First-principles data

TeF4 [P212121] by r2SCAN and r2SCAN+rVV10 (remark: signs depend on the cell's orientation) -> ionic contribution to the Pockels coefficient r63 0.58 pm/V, ionic contribution to the Pockels coefficient r52 0.41 pm/V, ionic contribution to the Pockels coefficient r41 0.28 pm/V